First-principles data

1. Th2Ge (I4/mcm): r2SCAN elastic constant (C11) 136 GPa, elastic constant (C12) 56.4 GPa, elastic constant (C13) 61.6 GPa, elastic constant (C33) 116 GPa, elastic constant (C44) 54.8 GPa, elastic constant (C66) 43.9 GPa
2. ZrLaSe3 (Cmcm): r2SCAN+rVV10 elastic constant (C11) 137 GPa, elastic constant (C12) 56.8 GPa, elastic constant (C13) 50.6 GPa, elastic constant (C22) 101 GPa, elastic constant (C23) 62.5 GPa, elastic constant (C33) 156 GPa
3. Mn2(PO4)(P2O7) (P-1): r2SCAN+U elastic constant (C44) 65.1 GPa, elastic constant (C55) 52.1 GPa, elastic constant (C66) 53.3 GPa, elastic constant (C14) -4.9 GPa, elastic constant (C15) 12.2 GPa, elastic constant (C16) -18.6 GPa
4. La7Zn (Fm-3m): r2SCAN elastic constant (C11) 37.6 GPa, elastic constant (C12) 22.5 GPa, elastic constant (C44) 27.5 GPa